DFT results

La3Si2 in P4/mbm, No. 127
functional: r2SCANh
total spin moment: 0.92 μB per formula unit

Co2ZrWO8 in Amm2
functional: LDA+U
remark: not the ground state
total spin moment: 7.99 μB per formula unit

MgNi2F9 in P1
functional: r2SCAN+U
remark: the magnetic order is undecided
total spin moment: 1.00 μB per formula unit

GaLuPd in P-62m, No. 189
functional: DFT (r2SCAN)
total spin moment: 0.00 μB per formula unit

B2Be2Ta in I4/mmm, No. 139
functional: DFT (r2SCAN)
total spin moment: 0.00 μB per formula unit

IrLiLu2 in Fm-3m, No. 225
functional: DFT (PBEsol)
total spin moment: 0.00 μB per formula unit

Al9Gd2Ir3 in Cmcm, No. 63
functional: DFT (r2SCAN)
total spin moment: 0.00 μB per formula unit

In2S3SeZn in P2_1/m, No. 11
functional: DFT (r2SCAN)
total spin moment: 0.00 μB per formula unit

LaMgNi2Si2 in P-3m1
functional: DFT (r2SCAN)
total spin moment: 0.00 μB per formula unit

Mg2NiO3 in Immm
functional: r2SCAN+rVV10
total spin moment: 0.00 μB per formula unit

MoSe2Te2V in P3m1, No. 156
functional: SCAN+rVV10
remark: another spin order may be lower
total spin moment: 0.96 μB per formula unit

BaKSb in P-62m, No. 189
functional: r2SCAN+rVV10
total spin moment: 0.00 μB per formula unit

MnZn in Pm-3m, No. 221
functional: DFT (LDA)
remark: other calculations of this phase find no net moment
total spin moment: 2.64 μB per formula unit

S6SrU2 in P-31m, No. 162
functional: r2SCAN+rVV10
total spin moment: 0.00 μB per formula unit

GdMgZn2N16H32Cl8 in C2/m
functional: r2SCAN+rVV10
total spin moment: 0.00 μB per formula unit

Fe7Pd in Pmmm, No. 47
functional: hybrid DFT (HSE06)
remark: another spin order may be lower
total spin moment: 20.65 μB per formula unit

Cu3NiSe4 in I-42m
functional: DFT (r2SCAN)
total spin moment: 0.00 μB per formula unit

cadmium orthotellurate in R-3, No. 148
functional: DFT (r2SCAN)
total spin moment: 0.00 μB per formula unit

Na4Sr5Mn2Te9 in I4/mmm
functional: DFT (r2SCAN)
total spin moment: 0.00 μB per formula unit

CuHgO6Se2 in P2_1/c, No. 14
functional: revTPSS
remark: in its own antiferromagnetic order
total spin moment: 0.00 μB per formula unit

spinel sodium tungstate
functional: hybrid DFT (HSE06)
total spin moment: 0.00 μB per formula unit

SrAl2S4 in I422
functional: DFT (r2SCAN)
total spin moment: 0.00 μB per formula unit

BiFeLaO6Sc in R3, No. 146
functional: DFT (r2SCAN)
remark: not the ground state
total spin moment: 5.0 μB per formula unit

Na6O5Sn in I4mm, No. 107
functional: hybrid DFT (HSE06)
total spin moment: 0.00 μB per formula unit